According to r²SCAN+rVV10, HITeTh (R3m, No. 160) (at 600 K) has a κ-weighted median phonon group velocity for transport along the most conductive direction of 1.7 km/s and a κ-weighted median phonon lifetime for transport along the most conductive direction of 12 ps.
At the r2SCAN level, STa (P-6m2, No. 187) shows a second-order elastic constant C13 of 150.3 GPa, a second-order elastic constant C33 of 380.2 GPa, a second-order elastic constant C44 of 115.5 GPa, a ν_VRH of 0.291, a polycrystalline longitudinal sound velocity of 5.473 km/s and a shear sound speed (polycrystalline) of 2.974 km/s.
According to PBEsol, ordered Sn2.5Ge0.5C2 (Cm, No. 8) has a mean density of states in a window of roughly ±0.2 eV centred on E_F of 0.212 states/eV per atom.
According to HSEsol, a (001) film of Al2Cr (about 12 Å thick, with In for the outermost Al) has a mean density of states in a window of roughly ±0.2 eV centred on E_F of 0.364 states/eV per atom, a DOS spin polarization near E_F of -9.63 % and a maximum local spin moment of 3.610 μB.
According to r²SCAN+rVV10 with HSE06 band edges, Li_{Mg} in ordered Mg0.5Cd0.5Te (P3m1, No. 156) (in the growth that favours it most) has a defect formation enthalpy with the Fermi energy at midgap of 0.17 eV.
At the r2SCAN level, Hf2MnPd9 (P4/mmm, No. 123) shows a bulk resistivity times mean free path along the axis where the product is largest of 35.1 ×10⁻¹⁶ Ω m² and a transport spin polarization of 10 %.
According to r2SCAN, NO5Sc6 (P-3m1, No. 164) has a bulk elastic modulus of 193 GPa.
According to r2SCAN, CoMoRu2 (Pmm2, No. 25) has a mean density of states in a window of roughly ±0.4 eV centred on E_F of 0.844 states/eV per atom.
According to r2SCAN, K2O3Rh (P6_3/mcm, No. 193) has a net magnetization of 0.0 μB per atom.
At the r2SCAN level, IrAgB (Fdd2) shows an Ir 5d orbital occupancy per atom of 7.9, a band center ε_5d − E_F of occupied Ir states of -3.80 eV, an Ag 4d orbital occupancy per atom of 9.8, a band center ε_4d − E_F of occupied Ag states of -5.06 eV, a B 2p orbital occupancy per atom of 2.6 and a band center ε_2p − E_F of occupied B states of -4.99 eV.
According to MACE-MPA-0 (machine-learned potential), FeBi3O7 (C2221) (remark: not the ground state; without LO-TO splitting) has an ω_max(Γ) of 471 1/cm.
At the r2SCAN level, a (321)-oriented surface of Cu12Si (Im-3, No. 204) shows a γ_surf of 1.7 J/m².
According to r²SCAN+U ΔSCF, scaled to measurement, Cs2H6KY (R-3m, No. 166) has an estimated lowest 4f→5d absorption energy of Ce³⁺ of 2.11 eV.
At the r²SCAN+rVV10 level, PRbSe4Sn (P2_1/m, No. 11) shows a rubidium electric field gradient (V_zz) of 2.72 ×10²¹ V/m², an asymmetry parameter of the electric field gradient at Rb of 0.79, an unsigned quadrupole coupling constant (QCC) of Rb of 8.77 MHz, a highest ν_NQR(Rb) of 4.82 MHz, a tin electric field gradient (V_zz) of 8.41 ×10²¹ V/m² and an asymmetry parameter of the electric field gradient at Sn of 0.17.
According to r²SCAN+SOC, half-Heusler HoPtSb (remark: The undoped crystal's own electrons and holes change the coefficient by 10 μV/K or more up to 10¹⁹ per cm³ at 600 K and up to 10¹⁹ at 900 K, and the second set's often at heavier doping and lower temperature too. Those values hang on the gap, and on giving electrons and holes the same relaxation time. In the DFT code and without spin-orbit coupling, HSE06 gives these bands a gap of 0.74 eV) has an intrinsic carrier concentration n_i at T = 300 K of 4.4e+16 per cm³, an intrinsic carrier concentration n_i at T = 600 K of 1e+18 per cm³ and an intrinsic carrier concentration n_i at T = 900 K of 6.7e+18 per cm³.
At the r2SCAN level, Ni4Si4Ti3 (Immm, No. 71) shows a closest Ni–Si contact distance of 2.25 Å and a closest Ti–Si contact distance of 2.60 Å.
At the r2SCAN level, LiNbO2 (R3m, No. 160) shows an E_form of -2.6 eV per atom.
According to r2SCAN, the (10-10) surface of SrGe4O9 (P321) (ending in GeO (out of GeO2) over O (out of GeO2) and O) has a γ_surf of 1.1 J/m².
According to r2SCAN, AuCo2Th2 (Cmmm, No. 65) has an ε_1 at 633 nm of -2.8 and an imaginary part of the dielectric function at 633 nm of 28.
At the rMS-RPBEl level, AuMg2Ni (P4/mmm, No. 123) shows a mean density of states in a window of roughly ±0.2 eV centred on E_F of 0.477 states/eV per atom and an average v_F of 6.791 10⁵ m/s.
At the r2SCAN level, TiV4Mo (F-43m) shows an E_form of 0.0 eV per atom.
According to r²SCAN+rVV10, Ba2SSi (Cmcm, No. 63) has a bulk elastic modulus of 39 GPa.
At the r²SCAN+rVV10 level, Ag2Cs2HfTe4 (C222, No. 21) shows a Cs 5p orbital occupancy per atom of 6.0, a normalized first moment of the occupied Cs 5p projected density of states about the VBM of -8.68 eV, an Ag 4d orbital occupancy per atom of 9.9, a normalized first moment of the occupied Ag 4d projected density of states about the VBM of -3.91 eV, a Hf 5d orbital occupancy per atom of 3.0 and a Te 5s orbital occupancy per atom of 1.8.
At the r2SCAN level, Cu4Ge2Sc3Si2 (Immm, No. 71) shows a plasma frequency of 3.16 eV, an rms band velocity at the Fermi level of 5.78 ×10⁵ m/s, a ρ_0λ product of 30.2 ×10⁻¹⁶ Ω m², a lowest Drude plasma frequency of 2.34 eV, a highest plasma frequency ω_p in any direction of 3.76 eV and a ρλ along the most favorable axis of 23.9 ×10⁻¹⁶ Ω m².